At the r²SCAN+rVV10 and r²SCAN level, ordered Bi2Te1.5Se1.5 (Cm, no. 8) (remark: signs depend on the cell's orientation) shows a piezoelectric strain constant d31 of 1.1 pC/N, a piezoelectric strain constant d32 of -3.7 pC/N, a piezoelectric strain constant d33 of 3.6 pC/N and a piezoelectric strain constant d35 of 7.5 pC/N.
At the r2SCAN level, Sc2GaF9 (P-3m1, no. 164) shows an electron Fröhlich coupling constant of 13.4, a hole Fröhlich coupling constant of 10.3 and an effective longitudinal optical phonon frequency of 64 meV.
At the r²SCAN+U level, NiCr7O12 (R3c, no. 161) shows a number of electrons in occupied 3d states per Ni atom of 8.2, a barycentre of the filled part of the Ni 3d band referenced to the Fermi energy of -3.24 eV, a number of electrons in occupied 3d states per Cr atom of 4.1, a barycentre of the filled part of the Cr 3d band referenced to the Fermi energy of -2.56 eV, a number of electrons in occupied 2p states per O atom of 5.0 and a barycentre of the filled part of the O 2p band referenced to the Fermi energy of -3.91 eV.
According to r2SCAN, CaNiAu (Imma, no. 74) has a DOS at the Fermi level of 0.39 per eV per atom.
According to r²SCAN + SOC, electrons in As5Te7I (Cm) (remark: The undoped crystal's own electrons and holes change the coefficient by 10 μV/K or more up to 10¹⁹ per cm³ at 600 K and up to 10²⁰ at 900 K, and the second set's often at heavier doping and lower temperature too. Those values hang on the gap, and on giving electrons and holes the same relaxation time. r2SCAN usually makes a gap too narrow. HSE06 gives these bands a gap of 0.57 eV) has a thermopower at 600 K for a doping level of 1e+18 cm⁻³ of -258 uV/K, a thermopower at 600 K for a doping level of 1e+19 cm⁻³ of -331 uV/K, a thermopower at 600 K for a doping level of 1e+20 cm⁻³ of -174 uV/K and a thermopower at 600 K for a doping level of 1e+21 cm⁻³ of -57 uV/K.
According to HSE06, chalcopyrite CdGeP2 (I-42d, no. 122) (+1% isotropic strain within the (001) plane) has a cell length a of 5.820 Å, a unit-cell edge length c of 10.72 Å, a calculated density of 4.520 g/cc, a nearest-neighbor distance averaged over all atoms of 2.401 Å, a minimum distance from Cd to its nearest neighbors of 2.580 Å and a d_max from Cd to its first coordination shell of 2.580 Å. As measured, unstrained CdGeP2 (chalcopyrite, I-42d) has a = 5.741, c = 10.775 Å (298 K) and a density of 4.48 g/cm³.
At the PBEsol level, MgLiCuZn (F-43m) shows a single-crystal elastic constant C44 of 47.19 GPa and a VRH Poisson's ratio of 0.358.
According to r²SCAN with HSE06 band edges, the nitrogen vacancy in Mg2GeSiN4 (Pmn21, no. 31) (2a site at (0, 0.64, 0.65)) (remark: further charges may be stable) has a PL band width W(300 K) for hole capture by the 0 state of 0.57 eV.
According to r²SCAN with HSE06 band edges, interstitial hydrogen in Sr2P6O17 (P21, no. 4) has a transition level (1-/1+) above Ev of 3.96 eV and a transition level (1-/1+) below Ec of 3.52 eV.
At the HSE06 level, TaSbS4 (P2/m, no. 10) shows a computed band-gap energy of 0.0 eV.
At the r2SCAN level, AgZn3 (P-4m2) shows a net spin moment of 0.0 Bohr magnetons per atom.
At the r2SCAN level, La8Cu2Au (C2/m, no. 12) shows a partial DOS of La 5d states at EF per eV and La atom of 0.78, a partial DOS of La 4f states at EF per eV and La atom of 0.097, a partial DOS of Cu 3d states at EF per eV and Cu atom of 0.076 and a partial DOS of Au 5d states at EF per eV and Au atom of 0.088.
At the PBEsol level, Ni2BC (Cc, no. 9) shows a formation energy per atom of 0.1 eV per atom.
According to r2SCAN, Be in place of Ga at the interface of Pt(001) on GaAs(001) (0.78×10¹⁴ per cm²) (remark: a nearly equal site gives another shift; the reference site may not be converged; an idealized interface; this method failed its lab check on Si and Ge) has a bulk-to-interface segregation energy ΔE_seg (GaAs bulk reference) of -0.26 eV.
According to r2SCAN, a (110)-oriented surface of Mn5Al8 (I-43m, no. 217) has a fluorine adsorption energy calculated with the r²SCAN functional of -1.56 eV.
At the r2SCAN level, YBiO2S (P3m1) shows an electric field gradient (EFG) Vzz at sulfur nuclei of 2.76 ×10²¹ V/m², a (Vxx − Vyy)/Vzz at the S site of 0.00, an absolute value of eQV_zz/h at the sulfur nucleus of 4.63 MHz and a max. NQR freq. (S) of 2.31 MHz.
According to PBEsol, Nb4V3Mn11 (P4/mmm, no. 123) has a bulk modulus B0 of 227 GPa.
At the HSE06 level, CaLaCuS3 (Pnma) shows a computed band-gap energy of 2.4 eV.
At the r2SCAN level, Fe3Co4Si (I-4m2, no. 119) shows a net spin moment of 1.9 Bohr magnetons per atom.
According to LDA, ordered ScAs0.25Sb0.75 (Cmmm, no. 65) has an average DOS within approximately ±0.4 eV of the Fermi level of 0.215 states/eV per atom.
According to r²SCAN+U+rVV10, Fe14O19(OH)4·2H2O (C2, no. 5) has an atomic volume of 10 Å³ per atom.
According to r2SCAN, CdMg2S2Se (Imm2, no. 44) has a calculated density of 3.417 g/cc, a nearest-neighbor distance averaged over all atoms of 2.488 Å, a cell length a of 4.116 Å, a lattice constant b of 12.38 Å, a unit-cell edge length c of 5.800 Å and a mean distance between the magnesium site and the 4 closest atoms of 2.486 Å.
At the r2SCAN level, MnFe3N4 (I-42m, no. 121) shows a volume magnetization μ0M of 0.11 T and a DOS spin polarization at EF of -63 %.
At the r2SCAN level, Mg2MoO4(SeO3) (P21, no. 4) (remark: signs depend on the cell's orientation) shows a piezoelectric stress coefficient e14 of -0.11 C/m2, a piezoelectric stress coefficient e16 of 0.03 C/m2, a piezoelectric stress coefficient e21 of 0.00 C/m2, a piezoelectric stress coefficient e22 of 0.34 C/m2, a piezoelectric stress coefficient e23 of 0.12 C/m2 and a piezoelectric stress coefficient e25 of -0.11 C/m2.